DFT results

We ran DFT-HSE06 on Sc3N2 (P-3m1) (+1.5% biaxial strain in the (0001) plane) and found that its lowest optical phonon frequency at Γ (imaginary shown as negative) is 151.3 cm^-1.

When Br<sub>3</sub>ClS<sub>4</sub>Ti<sub>2</sub> (No. 1) is calculated with rVV10, the lowest optical phonon frequency at Γ (imaginary shown as negative) is 75.57 cm^-1.

We ran DFT-PBEsol on C<sub>4</sub>GeHfTi<sub>2</sub> (No. 156) and found that its lowest optical phonon frequency at Γ (imaginary shown as negative) is 74.39 cm^-1.

When AuZn2AlTe4 (I-42m) (on the lattice of AgZn2AlTe4) is calculated with optPBE-vdW, the lowest optical phonon frequency at Γ (imaginary shown as negative) is 27.42 cm^-1.

We ran vdW-DF on Pb3SnS4 (P4/mmm) and found that its lowest optical phonon frequency at Γ (imaginary shown as negative) is -75.65 cm^-1.

When Cd<sub>2</sub>Hf<sub>3</sub>Ru (No. 123) is calculated with PET-OMat-S (machine-learned potential), the lowest optical phonon frequency at Γ (imaginary shown as negative) is 52.18 cm^-1.

We ran MACE-MPA-0 (machine-learned potential) on Sr2ScTaO6 (I4/m) and found that its lowest optical phonon frequency at Γ (imaginary shown as negative) is -58.12 cm^-1.

We ran DFT-r2SCAN on SrZrPd2 (P4/mmm) (-1.5% biaxial strain in the (001) plane, other dimensions held) and found that its lowest optical phonon frequency at Γ (imaginary shown as negative) is 67.55 cm^-1.